DFT results

Formula  Symmetry  Theory  Result
Cu10Sn3  P63/m  DFT (r2SCAN)  unit cell volume (Z = 2) 360.6 Å³; volume per atom 13.87 Å³
PtRb2Se2  No. 71  DFT-PBE  unit cell volume (10 atoms) 305.2 Å³
Fe5Sn  P-3m1  DFT (r2SCAN)  unit cell volume 78.78 Å³; number of formula units Z 1; volume per atom 13.13 Å³
IrZr6Te2  No. 189  DFT (r2SCAN)  unit cell volume 196.3 Å³; number of formula units Z 1
Ag2ScSb  No. 123  DFT (r2SCAN)  unit cell volume (4 atoms) 81.04 Å³
AlNb3C2  No. 194  CHGNet 0.3.0 (machine-learned potential)  unit cell volume 164.1 Å³; number of atoms in the cell 12
dicalcium manganate  No. 64  DFT (r2SCAN)  unit cell volume 321.2 Å³; number of formula units Z 4; volume per atom 11.47 Å³
Pb2NaCsI6  No. 123  PET-OMAD-S (machine-learned potential)  unit cell volume 481.9 Å³; number of formula units Z 1
sodium cyanide  No. 62  DFT (r2SCAN)  unit cell volume (Z = 4) 316.7 Å³; volume per atom 26.39 Å³
Ga3BNSb3  No. 8  DFT-PBEsol  unit cell volume (Z = 2) 343.5 Å³
MnCeSi  No. 129  DFT-PBEsol  unit cell volume (Z = 2) 107.2 Å³
SLAO  No. 107  DFT (LDA)  unit cell volume (14 atoms) 170.6 Å³
WSe3  P3  r2SCAN+rVV10  unit cell volume (Z = 12) 1089 Å³; volume per atom 22.68 Å³
GaPt5  No. 2  DFT-PBEsol  unit cell volume (6 atoms) 89.23 Å³
Zn4C  No. 221  vdW-DF2  unit cell volume 84.52 Å³; number of formula units Z 1
NbNaO2  No. 194  DFT-PBE  unit cell volume 90.90 Å³; number of atoms in the cell 8; volume per atom 11.36 Å³